First-principles data

1. TiZnAl2 (P4/mmm, #123): DFT (r2SCAN) (remark: metallic, and in good metals electrons carry most of the heat) Wiedemann–Franz estimate of κ_e at T = 300 K 110 W/(m K), Pugh's ductility index (B/G) 1.30, longitudinal speed of sound 7.16 km/s, transverse elastic wave velocity v_t 4.41 km/s, average sound velocity 4.87 km/s, θ_D 587 K, minimum lattice contribution to the thermal conductivity 1.5 W/(m K)
2. Ru2B3 (P6_3/mmc, #194), at a temperature of 300 K: DFT (r2SCAN) (remark: metallic, and in good metals electrons carry most of the heat; the lattice part leaves out scattering by electrons, so may be too high) Wiedemann–Franz estimate of κ_e at T = 300 K 140 W/(m K), lattice heat conductivity 85 W/(m K), κ_L (isotopically pure) 120 W/(m K), κ_lat (grain size 100 nm) 38 W/(m K), lattice contribution to the thermal diffusivity 29 mm²/s, C_V 2.98 MJ/(m³ K), heat-capacity-weighted phonon–phonon linewidth in per cent of frequency 0.21
3. ZrTiIr (Imma, #74): DFT (r2SCAN) (remark: metallic, and in good metals electrons carry most of the heat) Wiedemann–Franz estimate of κ_e at T = 300 K 21 W/(m K), Pugh's ductility index (B/G) 2.23, longitudinal speed of sound 5.31 km/s, transverse elastic wave velocity v_t 2.81 km/s, average sound velocity 3.14 km/s, θ_D 360 K, minimum lattice contribution to the thermal conductivity 0.90 W/(m K)
4. Li2IrGa (F-43m, #216): DFT (r2SCAN) (remark: metallic, and in good metals electrons carry most of the heat) Wiedemann–Franz estimate of κ_e at T = 300 K 110 W/(m K), Pugh's ductility index (B/G) 2.39, longitudinal speed of sound 4.34 km/s, transverse elastic wave velocity v_t 2.25 km/s, average sound velocity 2.52 km/s, θ_D 318 K, minimum lattice contribution to the thermal conductivity 0.88 W/(m K)
5. fluorite-type AuIn2: DFT (r2SCAN) (remark: metallic, and in good metals electrons carry most of the heat) Wiedemann–Franz estimate of κ_e at T = 300 K 94 W/(m K), Pugh's ductility index (B/G) 3.10, longitudinal speed of sound 3.11 km/s, transverse elastic wave velocity v_t 1.48 km/s, average sound velocity 1.66 km/s, θ_D 173 K, minimum lattice contribution to the thermal conductivity 0.41 W/(m K); vs experiment: Debye temperature = 187 K
6. niobium(II) oxide (Pm-3m, #221), at a temperature of 300 K: DFT (r2SCAN) (remark: metallic, and in good metals electrons carry most of the heat; the lattice part leaves out scattering by electrons, so may be too high) Wiedemann–Franz estimate of κ_e at T = 300 K 40 W/(m K), lattice heat conductivity 40 W/(m K), κ_L (isotopically pure) 41 W/(m K), κ_lat (grain size 100 nm) 25 W/(m K), lattice contribution to the thermal diffusivity 15 mm²/s, C_V 2.67 MJ/(m³ K), heat-capacity-weighted phonon–phonon linewidth in per cent of frequency 0.34
7. TiRuRh2 (P4/mmm): DFT (r2SCAN) (remark: metallic, and in good metals electrons carry most of the heat) Wiedemann–Franz estimate of κ_e at T = 300 K 42 W/(m K), Pugh's ductility index (B/G) 2.06, longitudinal speed of sound 6.34 km/s, transverse elastic wave velocity v_t 3.44 km/s, average sound velocity 3.84 km/s, θ_D 475 K, minimum lattice contribution to the thermal conductivity 1.3 W/(m K)
8. Ti3ZnN (Cmcm): DFT (r2SCAN) (remark: metallic, and in good metals electrons carry most of the heat) Wiedemann–Franz estimate of κ_e at T = 300 K 17 W/(m K), Pugh's ductility index (B/G) 1.51, longitudinal speed of sound 7.41 km/s, transverse elastic wave velocity v_t 4.39 km/s, average sound velocity 4.87 km/s, θ_D 608 K, minimum lattice contribution to the thermal conductivity 1.6 W/(m K)
9. InTi3Se6 (R-3, #148): r²SCAN+rVV10 (remark: metallic, and in good metals electrons carry most of the heat) charge-carrier thermal conductivity LσT at 300 K calculated with r²SCAN 5.8 W/(m K), Pugh's ductility index (B/G) 1.44, longitudinal speed of sound 3.30 km/s, transverse elastic wave velocity v_t 1.98 km/s, average sound velocity 2.19 km/s, θ_D 222 K, minimum lattice contribution to the thermal conductivity 0.47 W/(m K)
10. YHfB4 (P6/mmm): DFT (r2SCAN) (remark: metallic, and in good metals electrons carry most of the heat) Wiedemann–Franz estimate of κ_e at T = 300 K 90 W/(m K), Pugh's ductility index (B/G) 0.99, longitudinal speed of sound 7.85 km/s, transverse elastic wave velocity v_t 5.15 km/s, average sound velocity 5.64 km/s, θ_D 757 K, minimum lattice contribution to the thermal conductivity 2.1 W/(m K)
11. ZrTi2N (Cmmm, #65): DFT (r2SCAN) (remark: metallic, and in good metals electrons carry most of the heat) Wiedemann–Franz estimate of κ_e at T = 300 K 36 W/(m K), Pugh's ductility index (B/G) 1.54, longitudinal speed of sound 7.08 km/s, transverse elastic wave velocity v_t 4.18 km/s, average sound velocity 4.63 km/s, θ_D 557 K, minimum lattice contribution to the thermal conductivity 1.4 W/(m K)
12. B27 titanium monosilicide, at a temperature of 300 K: DFT (r2SCAN) (remark: metallic, and in good metals electrons carry most of the heat; the lattice part leaves out scattering by electrons, so may be too high) Wiedemann–Franz estimate of κ_e at T = 300 K 35 W/(m K), κ_lat (a axis) 26 W/(m K), lattice thermal conductivity κ_l in the b direction 31 W/(m K), c-axis phonon thermal conductivity k_ph 27 W/(m K); vs experiment: thermal conductivity = 17.2 W/(m K) (298 K)